According to DFT-r2SCAN, Ba2SrCaO4 (space group P2/m) has an atomic volume of 18 A^3/atom. According to Meep, on r²SCAN with the gap of HSE06, double perovskite OsLa2LiO6 has a polarization extinction ratio (PER) of the wire grid at 193 nm of 7.3 dB and a wire-grid transmittance T at λ = 193 nm of 64 %. At the r²SCAN+rVV10 level, SnBaTe2 (space group No. 14) shows a modulus of rigidity of 10.8 GPa, a Young's modulus of 27.2 GPa, a negative ratio of transverse to axial strain of 0.26, a volumetric mass density of 5.69 g/cm^3, a bulk modulus (K) of 15.8 GPa and an A^U of 4.4. According to DFT-r2SCAN, AgPd2Zr (space group No. 59) has an optical dielectric constant (real part, 633 nm) of 10 and an imaginary part of the relative permittivity at 633 nm of 17. At the HSE06+SOC level, positive charge carriers (holes) in NbSr3NaO6 (space group No. 167) shows a maximum power factor per unit relaxation time (PF/τ) at 300 K of 14 ×10¹⁰ W/(m K² s), a maximum power factor per unit relaxation time (PF/τ) at 600 K of 19 ×10¹⁰ W/(m K² s) and a maximum power factor per unit relaxation time (PF/τ) at 900 K of 20 ×10¹⁰ W/(m K² s). At the r²SCAN+rVV10 level, SrAgRb2I5 (space group No. 36) shows an energy above the hull (EAH) of 0.0 meV per atom, a cohesive energy Ec of 3.05 eV per atom, a volumetric mass density of 4.50 g/cm^3 and a formation energy E_f calculated with spin–orbit coupling (SOC) of -1.475 eV per atom. According to r²SCAN+rVV10, ZrTl2I2Cl4 (space group No. 12) has a shortest Zr–Cl bond length of 2.46 Å, a shortest Zr–I bond length of 2.89 Å and a shortest Tl–Cl bond length of 3.33 Å. According to DFT-r2SCAN, AlPt5Ti (space group No. 123) has a density of states at the Fermi level with spin-orbit coupling of 0.36 per eV per atom and a cohesive energy including spin-orbit coupling of 5.71 eV per atom. At the r²SCAN-L level, PdTiZr (space group No. 129) shows an atomic volume of 18 A^3/atom. According to r²SCAN+U+rVV10, MnCuRbCl5 (space group No. 15) has a zz component of the Rb electric-field-gradient tensor in its principal axis system of 3.57 ×10²¹ V/m², a η of the EFG at Rb of 0.12, a Rb quadrupolar coupling magnitude of 11.5 MHz, a frequency of the uppermost Rb NQR line of 5.77 MHz, a zz component of the Cu electric-field-gradient tensor in its principal axis system of -14.7 ×10²¹ V/m² and a η of the EFG at Cu of 0.00. According to DFT-HSE06, a cadmium vacancy defect (Vac_Cd) in Zn3CdSe4 (space group No. 215) (remark: further charges may be stable) has a (0/2+) CTL below the CBM of 1.75 eV, a (2−/0) CTL above the VBM of 0.80 eV and a (2−/0) CTL below the CBM of 1.30 eV. At the DFT-r2SCAN level, Ga4Co8Fe3Sc (space group No. 166) shows a ΔHf of -0.3 eV per atom. According to DFT-r2SCAN, Sn2IrLa (space group No. 63) has a C44 of 25.7 GPa, a C55 of 80.7 GPa and a C66 of 29.1 GPa. According to r²SCAN+rVV10, Au2CeK2Se4 (space group No. 12) has an electron m* (∥ b) of 7.0 m_0. According to DFT-r2SCAN, PtPdTiMg (space group No. 216) (remark: metallic, and in good metals electrons carry most of the heat) has a K/μ of 4.05, a longitudinal wave velocity of 4.57 km/s, a S-wave velocity VS of 1.97 km/s, an average sound speed v_avg of 2.23 km/s, a Debye characteristic temperature of 265 K and a minimum lattice thermal conductivity of 0.76 W m-1 K-1. At the DFT-HSE06 level, CrCaF6 (space group No. 225) shows a largest unsigned sphere-projected magnetic moment among chromium sites of 1.63 μB.